Computed values

benitoite-type BaTiSi<sub>3</sub>O<sub>9</sub>(0001) with a zircon-type HfSiO<sub>4</sub>(100) overlayer by r2SCAN+rVV10 -> shortest distance across 1.66 Å, interface dipole -0.410 eV
CsLiCdF<sub>4</sub> (P2<sub>1</sub>/m, monoclinic) by r2SCAN shifted to the HSE06 gap -> refractive index at 589 nm (along b) 1.51, refractive index at 589 nm (at 18° from a) 1.51, refractive index at 589 nm (at 25° from c) 1.52
Nb<sub>4</sub>Cr<sub>4</sub>CN<sub>3</sub> (Amm2, orthorhombic), neutral O interstitial, 24-atom simulation cell by r²SCAN -> largest shift of a host atom 0.438 Å
Na2Y2UTe6 (C2/m) by r2SCAN+rVV10 shifted to the HSE06 gap -> refractive index at 589 nm (perpendicular to the ab plane) 2.62, refractive index at 589 nm (at 27° from b) 3.05, refractive index at 589 nm (at 27° from a) 3.10